First-principles data

Formula  Symmetry  Method  Result
monoclinic C20H12CuN2O4  P21/c, no. 14  r²SCAN+rVV10  unit cell volume 856.4 Å³; number of formula units Z 2
CoAg4  P-1  PET-OMat-S (machine-learned potential)  unit cell volume 83.08 Å³; number of atoms in the cell 5; volume per atom 16.62 Å³
InSbS2  P4/mmm  r²SCAN+D3(BJ)  unit cell volume (4 atoms) 90.91 Å³
6R-TaS2  -  rev-vdW-DF2  volume of the unit cell (hexagonal axes) 342.2 Å³; number of formula units Z 6; volume per atom 19.01 Å³
CsLi2Sb  Pmmn  r²SCAN+D3(BJ)  cell volume V (8 atoms) 248.4 Å³; volume per atom 31.05 Å³
orthorhombic ZnGa2GeN4  Pmn21, no. 31  HSE06  conventional cell volume 181.8 Å³; number of atoms in the cell 16
orthorhombic LaCeFe2O6  Pmc21, no. 26  HSE06  unit cell volume (20 atoms) 241.0 Å³; volume per atom 12.05 Å³
monoclinic LaCF  C2/m, no. 12  r2SCAN  volume of the conventional unit cell 199.1 Å³; number of formula units Z 4
AlPO4  Cmmm  r2SCAN  unit cell volume (Z = 2) 96.36 Å³
tetragonal Pd9Ni2S  P4/mmm, no. 123  PBEsol  cell volume V (Z = 1) 167.6 Å³
orthorhombic Ti3NbMn4  Pmmm, no. 47  MACE-MPA-0 (machine-learned potential)  cell volume 108.6 Å³; number of formula units Z 1; volume per atom 13.57 Å³
triclinic CaB2ZrS3O3  P1, no. 1  PBEsol  unit-cell volume 149.3 Å³; number of atoms in the cell 10
rock-salt CaS  Fm-3m, no. 225  PBE  unit-cell volume (8 atoms) 187.1 Å³
tetragonal Ba2Cd  I4/mmm, no. 139  r²SCAN+rVV10  cell volume 275.6 Å³; number of atoms in the cell 6
BeSO4  I-4  SevenNet-0 (machine-learned potential)  unit cell volume 146.9 Å³; number of formula units Z 2; volume per atom 12.25 Å³
Y2Sc3P3  C2/m  r²SCAN+rVV10  cell volume 378.6 Å³; number of atoms in the cell 16